DFT results

LaMgIr intermetallic [P$\bar{6}$2m, No. 189] by r²SCAN -> reflectance (450 nm) 53 %, reflectance (550 nm) 53 %, reflectance (633 nm) 53 %, reflectance (650 nm) 53 %
Y$_{4}$SiSe$_{2}$S [P2/m, No. 10] by r²SCAN -> reflectance (450 nm) 26 %, reflectance (550 nm) 29 %, reflectance (633 nm) 27 %, reflectance (650 nm) 26 %
CuIn intermetallic [C2/m, No. 12] by r²SCAN -> reflectance (450 nm) 74 %, reflectance (550 nm) 75 %, reflectance (633 nm) 72 %, reflectance (650 nm) 71 %
Cr$_{2}$GeS$_{4}$ [Fd$\bar{3}$m, No. 227] by r²SCAN -> reflectance (450 nm) 32 %, reflectance (550 nm) 32 %, reflectance (633 nm) 29 %, reflectance (650 nm) 30 %
Sc$_{2}$AuGa$_{2}$ intermetallic [P4/mbm, No. 127] by r²SCAN -> reflectance (450 nm) 53 %, reflectance (550 nm) 46 %, reflectance (633 nm) 48 %, reflectance (650 nm) 49 %
K2NiBr6 [Fm-3m] by r2SCAN+U+rVV10 -> reflectance (450 nm) 18 %, reflectance (550 nm) 13 %, reflectance (633 nm) 6 %, reflectance (650 nm) 5 %
PaHg intermetallic [P$\bar{6}$m2, No. 187] by r²SCAN -> reflectance (450 nm) 63 %, reflectance (550 nm) 59 %, reflectance (633 nm) 64 %, reflectance (650 nm) 65 %
Ca2Ir2Zn3Sn [Cm] by r²SCAN -> reflectance (450 nm) 51 %, reflectance (550 nm) 57 %, reflectance (633 nm) 60 %, reflectance (650 nm) 60 %